| Compound | Space group | Method | L* | a* | Colour coordinate b* | CIELAB chroma C* |
|---|---|---|---|---|---|---|
| Sr2CuAu4Ge3 | P-4m2, tetragonal | r²SCAN | 79 | -3 | -3 | 4 |